Computed values

| Crystal | Space group | System | Theory | Remark | Formation energy (E_F = E_g/2) [eV] |
|---|---|---|---|---|---|
| BN | P63/mmc, no. 194 | C incorporated on the N sublattice, Δμ at the growth limit of lowest defect ΔH_f | r²SCAN+rVV10 with HSE06 band edges | further charges may be stable; The perfect crystal gains by a distortion that a defect or a carrier set off in another calculation, so it is probably unstable at 0 K, and these numbers are for the undistorted form | 1.51 |